{"formula": "Mg2GeSe4", "sg": "Pnma", "case": "Se vacancy, site 8d at 0.17 0.52 0.25", "xc": "r2SCAN with HSE06 band edges", "remark": "further charges may be stable", "emission width at 300 K (electron capture at charge +1) [eV]": 0.53}
{"formula": "AgRbBr2", "sg": "R-3m", "xc": "DFT (PBEsol)", "remark": "without LO-TO splitting", "highest zone-center phonon frequency [cm⁻¹]": 120}
{"formula": "Ga3Ir4Co", "sg": "I4/mmm", "xc": "r2SCAN meta-GGA", "colour CIELAB (L*)": 75, "colour CIELAB (a*)": 1, "colour CIELAB (b*)": -1, "colour CIELAB (C*)": 1}
{"formula": "ZnCr2O4", "sg": "Fd-3m", "case": "(311) surface, ending in half a plane of Cr over 3 O", "xc": "r2SCAN+U", "mean surface energy [J/m²]": 2.03, "filled surface states above valence top [eV]": 1.25, "empty surface states below conduction bottom [eV]": 1.00, "mean tensile surface stress averaged over directions [N/m]": 0.1}